First-principles data

According to GGA-PBEsol, Ru2IrNi2Al5 (P4mm) ([100] axis strained uniaxially by +3%) has a phonon-limited resistivity at 300 K of 13.3 μΩ cm.

According to r²SCAN+rVV10 with HSE06 band edges, cubic LuS(100) on a cubic MnS(100) substrate (remark: this method failed a lab check: a barrier's change between two metals on one substrate) has an electron barrier of 0.63 eV and a hole barrier of 2.19 eV.

At the DFT-LDA level, Rb2VF4 (I4/mmm) (+1% biaxial strain in the (001) plane) shows a largest spin moment on one atom of 2.589 μB.

According to HSE, Sr2GeO4 (P21/c) has a lattice constant a of 5.867 Å, a lattice constant b of 7.232 Å, a lattice constant c of 11.11 Å, a density of 4.927 g/cm³, a mean distance to the nearest neighbour of 1.953 Å and a β of the conventional cell of 116.9 °.

According to rVV10, Ge2Sc2S2Te3 (R3m) has a theoretical smallest direct gap of 1.096 eV.

At the r²SCAN level, the (10-12) MgZn2-type ZrOs2 surface (Zr-terminated, with 2 Os, Zr and Os beneath) shows a surface energy of 2.74 J/m2.

At the GGA-PBEsol level, Ba2Ca2SiGeSe8 (Pm) (using the Ba2Ca2SiGeS8 cell parameters) (remark: without LO-TO splitting) shows a highest zone-center phonon frequency of 457 cm-1.

According to r²SCAN, Sr2Ni2Cu15 (R-3m) has a quadrupole coupling size (Ni) of 5.64 MHz and a highest NQR line (Ni) of 2.82 MHz.

At the r²SCAN level, Sc4GaPSe2 (P2/m) shows a bulk modulus of 83 GPa.

According to r²SCAN+rVV10, C14H32N6 (P-1) has an elastic constant (C11) of 28.2 GPa, an elastic constant (C12) of 10.4 GPa, an elastic constant (C13) of 9.1 GPa, an elastic constant (C22) of 23.2 GPa, an elastic constant (C23) of 10.1 GPa and an elastic constant (C33) of 27.6 GPa.

At the r²SCAN+rVV10 level, CaLaCuTeSe2 (Cmcm) shows a quadrupole coupling size (La) of 22.9 MHz, a highest NQR line (La) of 4.91 MHz, a field gradient Vzz (Cu) of 1.32 ×10²¹ V/m², a field gradient's asymmetry (Cu) of 0.67, a quadrupole coupling size (Cu) of 7.00 MHz and a highest NQR line (Cu) of 3.75 MHz.

At the GGA-PBEsol level, the (010) surface of Au3Sn2Bi (P21/m) (6.3 Å film) (remark: doubtful) shows a density of states within about 0.2 eV of the Fermi level of 0.422 states/eV per atom.

According to r²SCAN, BiTiSbO6 (P312) (300 K) has an isochoric heat capacity of 2.43 MJ/(m³ K) and a cubic forces at classical thermal displacements percent of harmonic of 14.

At the r²SCAN level, La4NiO8 (Cmmm) shows a formation energy of -3.05 eV/atom.

According to HSE, TlAuPaTe4 (P2_1/m) has a theoretical band gap with spin-orbit coupling of 0.00 eV.

At the r²SCAN with HSE06 band edges level, substitutional La on the Sr site in SrSiN2 (P2_1/c) (remark: further charges may be stable) shows a unpaired electrons (charge +1) of 0.00 and a unpaired electrons (charge 0) of 1.

According to vdW-DF-cx, substitutional N on the O site (next to 1 V) in CaV2O5 (Pmmn) (1/20 substitution) (remark: not the ground state) has a net spin moment of the cell of 7 μB and a largest spin moment on one atom of 0.949 μB.

According to r²SCAN+rVV10, tetragonal TiAl(110) deposited on tetragonal SnF4(001) has a shortest distance across of 1.79 Å and an interface dipole of -2.72 eV.

At the HSE06+SOC level, electron transport in Sr3Si2As4 (C2/c) shows a highest power factor over relaxation time (with a coefficient of at least 100 microvolt per K, 300 K) of 6.4 ×10¹⁰ W/(m K² s).

According to r²SCAN, Na2Np2O7 (sodium dineptunate) (P2_1/c) has a sizes of spin moments (with spin-orbit coupling, Np) of 0.78 μB.

At the r²SCAN level, the (010) surface of SnO2 (Pbcn) (ending in 2 O over 2 Sn) shows a surface energy of 1.68 J/m2.

At the r²SCAN level, an interstitial Mg atom in Si40N40O20 glass (averaged over sites, E_F = E_VBM, μ_Mg from hcp Mg) (remark: the same calculation in HSE06 failed its lab check in oxides; a learned potential made the glass) shows a formation energy (charge +2) of -3.16 eV, a formation energy (charge +1) of -1.23 eV and a formation energy (charge 0) of 0.85 eV.

According to HSE, Er4Cu5P7 (I-42m) (remark: 4f levels left out) has a theoretical band gap of 0.00 eV.

At the r²SCAN level, AgAlGeS4 (I-4) (remark: doubtful) shows a mean electron effective mass of 1.15 m_e.

At the r²SCAN level, CaSnAs2 (I-42d) shows a density of 4.303 g/cm³, a mean distance to the nearest neighbour of 2.680 Å, a lattice constant a of 7.012 Å, a lattice constant c of 9.691 Å and a mean distance from the As site to its 2 nearest neighbours of 2.593 Å.

According to SOGGA, Ba4As2HBr (R-3m) (remark: doubtful) has a mean electronic relative permittivity of 6.827 and a long-wavelength refractive index (mean over directions) of 2.613.

According to r²SCAN, Ga4B2As5Sb (P3m1) has a formation energy of -0.07 eV/atom.

According to r²SCAN+U, CoIrAsO6 (P-31c) has a mean on site force constant (Co) of 122 N/m, a mean on site force constant (Ir) of 698 N/m, a mean on site force constant (As) of 413 N/m and a mean on site force constant (O) of 243 N/m.

According to r²SCAN, Fe2CrCSn (P4/mmm) ([001] axis strained uniaxially by -3%) has a lowest optical phonon at the zone centre (negative if imaginary) of 165.1 cm⁻¹.

According to r²SCAN, Mn2CoH6 (Fm-3m) has a strain at the best simple match to hexagonal BN(0001) that keeps its symmetry of 2.3 %.

At the PBEsol+DMFT at 600 K with a fixed double counting, paramagnetic level, Ti4Cr2AlSn (P-4m2) (double counting: fixed, bands: pbesol, kelvin: 600) shows a paramagnet's gap by DMFT of 0.0 eV, a mass enhancement by DMFT of 1.94, an electronic heat capacity coefficient γ by DMFT, per formula unit of 54.8 mJ/(mol K²), a paramagnet's largest lasting local moment along one axis by DMFT of 1.26 μB and a largest instantaneous local moment along one axis by DMFT of 2.50 μB.

At the r²SCAN level, MgAl2S4 (magnesium thioaluminate) (I-4) shows a density of 2.21 g/cm³, an energy above competing phases of 7 meV/atom and a cohesive energy of 4.35 eV/atom.